DFT results

| crystal | symmetry | system | method | remark | result | experiment |
|---|---|---|---|---|---|---|
| HfTiV10 | C2/m | - | PET-OMAD-S (machine-learned potential) | - | elastic Debye temperature θD 266.9 K | - |
| Sr2CaAg2Al7 | R-3m | (10-11) surface, ending in Ca over Al | r2SCAN | - | vacuum work function 2.6 eV | - |
| AgRb₂Br₃Cl | Amm2 | - | r2SCAN+rVV10 | - | effective mass of electrons along the crystallographic c axis 1.4 m_e; me* along b 3.1 m_e | - |
| alpha-cristobalite SiO2 | P41212 | - | r2SCAN | - | volumetric mass density 2.34 g/cm³; formation energy with respect to competing phases 7 meV/atom; cohesion energy 6.44 eV atom⁻¹ | density 2.26 g/cm³ (cristobalite, X-ray density, phase in fly ash sintered at 1200 C, X-ray diffraction), cohesive energy 6.4 eV per atom (α-cristobalite) |
| Pm-3m NiAl(110) on Pnma LaYO3(001) | - | - | r2SCAN+rVV10 | this method failed a lab check: work of separation | separation work 1.50 J/m² | - |
| Cu₂CoLa₄ | C2/m | - | r2SCAN | - | volume 27 A^3/atom | - |
| Ru₃Pr₂Ge₅ | Ibam | - | r2SCAN | - | dip position in the reflection spectrum 450 nm; reflectance at the dip 41 % | - |
| ordered BaSe₀.₇₅S₀.₂₅ | R-3m | conduction electrons | HSE06 + spin-orbit coupling | - | Seebeck coefficient (1e+18 cm⁻³ doping, 300 K) -494 uV/K; Seebeck coefficient (1e+19 cm⁻³ doping, 300 K) -298 uV/K; Seebeck coefficient (1e+20 cm⁻³ doping, 300 K) -124 uV/K | - |
| molybdenum(V) fluoride | C2/m | - | r2SCAN+U+rVV10 shifted to the HSE06 gap | - | refractive index n (λ → ∞) 1.71; high-frequency dielectric constant 2.91; refractive index at 589 nm 1.74; Δn(λ → ∞) 0.096; birefringence value (Δn) at λ = 589 nm 0.100; threshold energy for direct absorption of 1 per micrometer 3.87 eV | - |
| tetradymite (Bi₂Te₂S) | - | - | r2SCAN+rVV10 and r2SCAN | - | electron–LO-phonon coupling constant αe 0.328; polaron binding energy for electrons 6.8 meV; polaron mass for electrons 0.12 m_e; hole Fröhlich parameter αh 0.458; hole polaron stabilization energy 9.5 meV; h⁺ polaron eff. mass 0.24 m_e | - |
| V4O5F7 | P1 | - | r2SCAN+U | - | electron DOS effective mass 3.7 m_e; electron effective density of states (Nc) at 300 K 1.8e+20 cm⁻³; splitting between the lowest CB and the next like-spin CB 0.42 eV; effective mass of a hole (m*h) 37 m_e; mh* (DOS) 22 m_e; valence-band effective DOS at 300 K 2.5e+21 cm⁻³ | - |
| double perovskite MoZnBa₂O₆ | - | - | r2SCAN | - | clamped-ion permittivity ε∞ computed with the r2SCAN functional 4.94 | - |
| ordered Rb₀.₅K₀.₅S | P-62m | - | r2SCAN+rVV10 | - | size of the K NMR quadrupolar coupling CQ 0.161 MHz; frequency of the uppermost K NQR line 0.083 MHz | - |
| Ag₄PdSc₅ | P4/mmm | - | r2SCAN | - | electric field gradient Vzz at Pd -0.83 ×10²¹ V/m²; EFG asymmetry parameter η at the Pd site 0.00; size of the Pd NMR quadrupolar coupling CQ 13.2 MHz; frequency of the uppermost Pd NQR line 3.96 MHz | - |
| spinel magnesium thioindate | - | - | HSE06 with spin-orbit coupling | - | calculated E_gap 2.7 eV | - |
| Ag2HgI4 | P-42m | - | r2SCAN+rVV10 and r2SCAN | - | maximum longitudinal piezoelectric stress coefficient 0.39 C m⁻²; largest longitudinal piezoelectric modulus d 25.8 pC/N; max. shear d coefficient 51.3 pC/N; magnitude of the hydrostatic piezoelectric strain constant 0.0 pC/N; max. longitudinal piezo voltage constant g 274 mV m/N; maximum piezoelectric coupling k² for the thickness mode 5.9 % | - |